| Compound | Symmetry | Method | Result |
|---|---|---|---|
| BaGeMoO6 | Fddd | HSE | unit cell volume 2343 Å³; number of formula units Z 16 |
| hexagonal Ce₂NiSi₃ | P6̄m2, #187 | SevenNet-l3i5 (machine-learned potential) | unit cell volume (Z = 1) 115.4 Å³ |
| rhombohedral GeSiCSn | R3m, #160 | PET-OMAD-S (machine-learned potential) | unit cell volume (hexagonal axes) 219.8 Å³; number of formula units Z 3 |
| cubic Ti₃Rh | Pm3̄n, #223 | r²SCAN | unit cell volume 125.4 Å³; number of atoms in the cell 8; volume per atom 15.67 Å³ |
| monoclinic OsSbSe | P2₁, #4 | r2SCAN+rVV10 | unit cell volume 240.5 Å³; number of atoms in the cell 12; volume per atom 20.04 Å³ |
| orthorhombic TaPt₂ | Cmcm, #63 | r²SCAN | unit cell volume 189.0 Å³; number of formula units Z 4 |
| orthorhombic KNbO₃ | - | PET-MAD-S 1.6 (machine-learned potential) | unit cell volume 131.0 Å³; number of formula units Z 2 |
| tetragonal Ca₂YPd₉ | P4/mmm, #123 | r²SCAN | unit cell volume 205.7 Å³; number of atoms in the cell 12; volume per atom 17.14 Å³ |
| tetragonal Ti₃Pd₄ | I4/mmm, #139 | GGA-PBEsol | unit cell volume (Z = 2) 212.2 Å³ |
| SrBAsO5 | P3121 | r²SCAN | unit cell volume (24 atoms) 299.5 Å³ |
| CdZn5S4Te2 | Cm | MACE-MPA-0+D3(BJ) (machine-learned potential) | unit cell volume (24 atoms) 548.7 Å³; volume per atom 22.86 Å³ |
| orthorhombic BiAl₃O₆ | Cmc2₁, #36 | r2SCAN+rVV10 | unit cell volume (Z = 12) 1402 Å³ |
| cubic AuAgZn₂ | Fm3̄m, #225 | rSCAN | unit cell volume 248.8 Å³; number of atoms in the cell 16 |
| Ru5Ni3 | P-6m2 | r²SCAN | unit cell volume 100.4 Å³; number of atoms in the cell 8; volume per atom 12.55 Å³ |
| orthorhombic K₂(NO₃)(N₃) | Pmn2₁, #31 | r2SCAN+rVV10 | unit cell volume 261.0 Å³; number of formula units Z 2 |
| C5H11NO2 | P21/c | HSE06+D3(BJ) | unit cell volume (76 atoms) 651.4 Å³ |